DFT results

According to DFT (r2SCAN), Cs$_{3}$RbTe$_{2}$O$_{8}$ [No. 164] has an average Bader volume per Cs atom of 37.1 Å³, an average Bader volume per Rb atom of 24.8 Å³, an average Bader volume per Te atom of 13.2 Å³ and an average Bader volume per O atom of 20.3 Å³.
At the r2SCAN+rVV10 level, RbKPtP2 [Cmcm] shows a size of the K NMR quadrupolar coupling C$_{Q}$ of 3.67 MHz, a highest pure quadrupole resonance frequency of potassium of 2.04 MHz, a V$_{zz}$(P) of 3.97 ×10²¹ V/m² and an EFG asymmetry parameter η at the P site of 0.50.
According to DFT (r2SCAN), FrK4Br5 [Immm] (+3.6% uniaxial strain along [010]) has a wavenumber of the lowest-lying optical phonon at the Brillouin zone centre (negative if imaginary) of 23.78 1/cm, a direction-averaged optical dielectric constant of 2.432 and a polarization-averaged long-wavelength refractive index of 1.559.
At the r2SCAN+rVV10 level, NpCmPo$_{6}$ [No. 38] shows a volume of 34.0 Å³/atom.
At the r2SCAN+U level, Mn$_{2}$Mo$_{3}$O$_{8}$ [No. 186] shows a √⟨u²⟩ per Cartesian component for Mn at 298 K of 0.076 Å, a √⟨u²⟩ per Cartesian component for Mo at 298 K of 0.058 Å and a √⟨u²⟩ per Cartesian component for O at 298 K of 0.075 Å.
At the DFT (r2SCAN) level, FeZn15 [P-6m2] shows a density of electronic states at ε$_{F}$ of 0.26 per eV per atom.
At the DFT (r2SCAN) level, MgZr4Ir5 [P4/mmm] shows a hyperbolic bandwidth of 0.00 eV and a mean ε2 over 800–2500 nm (interband only, no Drude term) of 31.
According to r2SCAN+rVV10, monoclinic As$_{2}$Se$_{3}$(010) covered by cubic Ca$_{3}$SnO(110) has an ideal work of separation (W$_{sep}$) of 1.14 J/m^2, a minimum atom–atom distance between film and substrate of 2.66 Å and an interface dipole potential of -1.95 eV.
At the r2SCAN+rVV10 with HSE06 band edges level, NiAl(110) on MgAl$_{2}$O$_{4}$(001) shows a Schottky barrier Φ$_{n}$ of 3.52 eV.
At the DFT (r2SCAN) level, Cr$_{2}$Ni$_{9}$Sn [No. 123] shows a total magnetic moment per atom of 0.35 μB/atom.
At the DFT (r2SCAN) level, the V 2p XPS peak of V$_{2}$Se$_{9}$ [No. 15] (reference: vanadium, in space group 229) shows a binding energy with respect to the top of the valence band of 512.84 eV, a shift in binding energy of 0.74 eV, an initial-state contribution to the binding energy shift of 0.32 eV and a final-state relaxation component of ΔBE of 0.42 eV.
At the HISS level, Ti3O [R-3c] shows a DOS near E$_{F}$ (about ±0.2 eV) of 0.273 states/eV per atom.
According to PET-MAD-S 1.6 (machine-learned potential), Hg$_{3}$SeTe$_{2}$ [No. 186] has a heat of formation of -0.21 eV/atom.
At the DFT (r2SCAN) level, Zr$_{4}$InSn [No. 124] shows a Zr 4d partial density of states at the Fermi level per eV per Zr atom of 0.83, an In 5s partial density of states at the Fermi level per eV per In atom of 0.013, an In 5p partial density of states at the Fermi level per eV per In atom of 0.34, a Sn 5s partial density of states at the Fermi level per eV per Sn atom of 0.008 and a Sn 5p partial density of states at the Fermi level per eV per Sn atom of 0.14.
According to DFT (r2SCAN), Fe$_{2}$MnGa [No. 139] has a real permittivity ε′ at 633 nm of -7.0 and an Im(ε) at 633 nm of 16.
According to r2SCAN+U shifted to the HSE06 gap, Fe$_{2}$(SeO$_{3}$)$_{3}$·H$_{2}$O [No. 14] has a principal refractive index at 589 nm (axis inclined 44° to c) of 1.89, a n (E ∥ b, λ = 589 nm) of 1.98 and a n (λ = 589 nm, E at 17° to a) of 2.05.
At the r2SCAN with HSE06 band edges level, O vacancy in NaBS2O8 [P2/c] (site 4g at 0.33 0.34 0.81, in the growth that favours it most) (remark: further charges may be stable) shows a defect formation energy E^f for a mid-gap Fermi level of 1.51 eV.
At the hybrid DFT (HSE06) level, niobium triiodide (NbI$_{3}$) [No. 12] shows a calculated minimum direct band gap of 1.10 eV.
At the r2SCAN+U level, Mg$_{30}$ZnCoO$_{32}$ [No. 123] shows a net magnetization of 0.059 T.
According to DFT (r2SCAN), FeNi$_{2}$Pt [No. 123] has an incompressibility of 220 GPa.
According to r2SCAN and r2SCAN+rVV10, Sn$_{2}$SeS [No. 11] has a static relative permittivity of 29.3.
According to r2SCAN + spin-orbit coupling, Co5Si3 [P63/mcm] has a spin magnetization of 0.64 T.
According to r2SCAN + spin-orbit coupling, Hf$_{3}$Co$_{2}$Si$_{3}$ [No. 63] has an orbital moment per Co atom (M ∥ c) of 0.049 Bohr magnetons and a cobalt orbital moment m$_{orb}$ for S ∥ a of 0.053 Bohr magnetons.
According to DFT (r2SCAN), SnNbSe$_{2}$ [No. 187] has a V$_{zz}$(Se) of 4.39 ×10²¹ V/m² and an EFG asymmetry parameter η at the Se site of 0.00.
According to DFT (r2SCAN), BaCoGa$_{6}$ [No. 123] has a Ga 4p orbital occupancy per atom of 2.2 and a mean energy of the filled gallium 4p states measured from the Fermi level of -3.40 eV.
At the r2SCAN+U and HSE06 level, Sr$_{3}$CaCoO$_{6}$ [No. 167] shows a frequency of the strongest IR mode of 461 1/cm, an I$_{IR}$ of the strongest band of 1691 km/mol, a total IR intensity of 6949 km/mol and a wavenumber of the highest-lying longitudinal polar phonon of 592 1/cm.
According to HSE06+D3(BJ), C₁₂H₈AuN₅O₃ [C2, No. 5] (ε_biax = -1.5% in the (001) plane) has a calculated E$_{g}$ (direct) of 2.324 eV.
At the r2SCAN+rVV10 level, Zn$_{0.74}$In$_{0.13}$W$_{0.13}$O$_{x}$ glass (remark: a learned potential made the glass) shows a density of 6.11 g/cm^3.
According to DFT (r2SCAN), Nb2Mn [I4/mmm] has a density of 8.55 g/cm^3, a decomposition energy (negative if stable) of 82 meV atom⁻¹, an atomisation energy per atom of 5.30 eV/atom and a density of states at the Fermi level of 0.47 per eV per atom.
At the r2SCAN+rVV10 level, RbB$_{5}$C [No. 83] shows a volume of 10.3 Å³/atom.
According to DFT (r2SCAN), ZrIrPdGa [No. 119] (remark: metallic, and in good metals electrons carry most of the heat) has a B/G of 3.47, a longitudinal wave velocity of 4.74 km s⁻¹, a transverse sound velocity of 2.16 km s⁻¹, an average sound velocity of 2.44 km s⁻¹, a Debye temperature (Θ$_{D}$) of 288 K and a minimal lattice thermal conductivity (k$_{min}$) of 0.79 W m⁻¹ K⁻¹.
At the DFT (r2SCAN) level, BaCuP$_{2}$O$_{7}$ [No. 2] shows a m$_{e}$* of 24.00 m₀.